{"compound": "Ba2CdWO6", "space_group": "R-3", "method": "HSE06", "conventional cell volume (hexagonal axes, Z = 3) [Å³]": 436.8, "volume per atom [Å³]": 14.56}
{"compound": "PbHgSSe", "space_group": "Pmm2", "method": "PET-OMAD-S (machine-learned potential)", "volume of the conventional unit cell (Z = 1) [Å³]": 104.4}
{"compound": "BaB6", "space_group": "Pm-3m", "method": "PET-OMat-S (machine-learned potential)", "cell volume [Å³]": 78.16, "number of atoms in the cell": 7}
{"compound": "Li4BaBiSb", "space_group": "P2/m", "method": "PBEsol", "volume of the conventional unit cell [Å³]": 344.1, "number of formula units Z": 2}